DFT results

Formula; Space group; System; Method; m_e* [m_e]; experiment
BeNaAgSiSe₄; I4̄, tetragonal; -; SCAN+rVV10; 0.19; -
PbTmInCl₆; P3̄1c, trigonal; -; r2SCAN+rVV10; 1.30; -
arsenic pentachloride; P2₁/c, monoclinic; keeping the SbCl₅ lattice; HSE06+D3; 1.44; -
PbZn₄S₅; I4̄m2, tetragonal; -; r²SCAN; 0.97; -
RbCuC₂; P4/mmm, tetragonal; -; HSE06; 0.53; -
AgBiCoF₆; P3̄1c, trigonal; -; r2SCAN+U; 1.40; -
murdochite-type Mg₆MnO₈; -; -; r2SCAN+U; 2.20; -
BaLaAgTe₂S; Cmcm, orthorhombic; -; r2SCAN+rVV10; 0.57; -
silver bromide; P6₃mc, hexagonal; P = 3 GPa; PBEsol; 0.16; AgBr (Fm-3m) at ambient pressure: electron mass 0.29 m_e
Y₂C₃N₆; C2/m, monoclinic; -; LDA; 0.76; -
AlGaO₃; C2/c, monoclinic; +0.8% isotropic strain within the (001) plane; PBEsol; 0.32; -
BaW₂O₆; C2/m, monoclinic; -; HSE06 with spin-orbit coupling where it matters, over all directions; 2.88; -